Computed values

* CdC10N2H8I2 (Cmmm), electrons: HSE06 + SOC thermopower at 900 K for a doping level of 1e+18 cm⁻³ -739 μV K⁻¹, thermopower at 900 K for a doping level of 1e+19 cm⁻³ -541 μV K⁻¹, thermopower at 900 K for a doping level of 1e+20 cm⁻³ -342 μV K⁻¹, thermopower at 900 K for a doping level of 1e+21 cm⁻³ -138 μV K⁻¹
* CdTl2SiTe4 (I-42m, tetragonal): HSE06 computed band gap Eg 1.06 eV
* Al2In3As4Sb (Imm2, orthorhombic): HSE06 formation enthalpy -0.39 eV atom⁻¹
* Ni5Pt2Sb (Fmmm): r2SCAN + SOC μ₀H_a 42 T, dimensionless magnetic hardness (κ) 8.13, spin magnetization 0.32 T
* C11H11N3S2 (P-1, triclinic): r2SCAN+rVV10 computed smallest direct gap 3.03 eV
* ZnAlAsS (R3m): r²SCAN cell volume per atom 21.3 Å^3/atom
* Zr4CN3 (P2/m): PBEsol bulk modulus B 254 GPa
* Cu2GeTe3 (P1): r2SCAN+rVV10 plasma energy 1.17 eV, r.m.s. Fermi speed 2.68 ×10⁵ m/s, ρλ 102 ×10⁻¹⁶ Ω m², smallest principal plasma frequency 1.04 eV, maximum plasma frequency 1.27 eV, ρ × λ (best axis) 88.2 ×10⁻¹⁶ Ω m²
* V6O13 (C2/m): HSE06 formation enthalpy -2.48 eV atom⁻¹; vs experimental value: formation enthalpy = -4420 kJ/mol, or -2.41 eV/atom (298 K)
* VTlRb2OF5 (I4mm, tetragonal): r2SCAN+U absolute value of the spin moment μS at the V site (SOC included) 0.75 Bohr magnetons, net μ_spin (SOC) 1.00 μB per formula unit
* ZnCuAgGeTe4 (I-4, tetragonal), (001)-plane biaxial strain: +1.5%, cell clamped out of plane: r²SCAN average DOS within approximately ±0.2 eV of the Fermi level 0.080 states/eV per atom, strain energy per atom 4.240 meV atom⁻¹, mean in-plane normal stress in the tension-positive convention 1.504 GPa
* HfZrB4 (Pmma), 2 + 2 superlattice: LDA average DOS within approximately ±0.4 eV of the Fermi level 0.097 states/eV per atom